crystal  space group  functional  calculated absorption onset energy minus bandgap [eV]  E_onset (direct absorption, α = 10/μm) [eV]  absorption coefficient at 589 nm from direct transitions [per μm]  theoretical maximum power conversion efficiency of a 0.5 μm thick solar cell from direct absorption [%]
Ba6P3Cl2  C2/m  r²SCAN+rVV10 shifted to the HSE06 gap  0.34  1.92  17  15.0
BaAuSbSe3  P2_1/m  r²SCAN+rVV10 shifted to the HSE06 gap  0.17  2.21  6.6  23.3